DFT results

Cu2SiSe2S (Cmc21) by r²SCAN → largest shear thickness coupling k2 0.4 %, largest clamped film e31f 0.20 C/m², largest harvesting figure 0.4 GPa
Ga$_{2}$TeS$_{2}$ (I4$_{1}$md) by r2SCAN+rVV10 and r2SCAN → largest shear thickness coupling k2 0.4 %, largest clamped film e31f 0.13 C/m², largest harvesting figure 0.3 GPa
MgZnSe2 (I-42d) by r2SCAN+rVV10 and r2SCAN → largest shear thickness coupling k2 1.2 %, largest clamped film e31f 0.17 C/m², largest harvesting figure 0.4 GPa
Ba$_{3}$CaMo$_{2}$O$_{9}$ (C2) by r2SCAN+U and HSE06 → largest shear thickness coupling k2 2.6 %, largest clamped film e31f 0.98 C/m², largest harvesting figure 3.3 GPa
Ca$_{4}$Ru$_{6}$O$_{19}$ (I23) by r2SCAN and HSE06 → largest shear thickness coupling k2 6.1 %, largest clamped film e31f 0.95 C/m², largest harvesting figure 4.1 GPa
BaAl$_{2}$O$_{4}$ (Ama2) by r²SCAN → largest shear thickness coupling k2 4.8 %, largest clamped film e31f 0.91 C/m², largest harvesting figure 10.2 GPa
K$_{2}$TiF$_{6}$ (P6$_{3}$mc) by r²SCAN → largest shear thickness coupling k2 0.2 %, largest clamped film e31f 0.05 C/m², largest harvesting figure 0.04 GPa
BaAg$_{2}$SiSe$_{4}$ (I222) by r2SCAN+rVV10 and r2SCAN → largest shear thickness coupling k2 0.3 %, largest clamped film e31f 0.14 C/m², largest harvesting figure 0.16 GPa
Ti$_{2}$Ni$_{2}$InBi (I-42d) by r²SCAN → largest shear thickness coupling k2 4.5 %, largest clamped film e31f 1.07 C/m², largest harvesting figure 4.0 GPa
SrAs (P-6m2) by r2SCAN+rVV10 and r2SCAN → largest shear thickness coupling k2 1.6 %, largest clamped film e31f 0.25 C/m², largest harvesting figure 0.78 GPa
YBi2NiO6 (R3) by r2SCAN+U and HSE06 → largest shear thickness coupling k2 17.0 %, largest clamped film e31f 3.19 C/m², largest harvesting figure 25.8 GPa
BeS (P6$_{3}$mc) by r²SCAN → largest shear thickness coupling k2 0.6 %, largest clamped film e31f 0.21 C/m², largest harvesting figure 0.7 GPa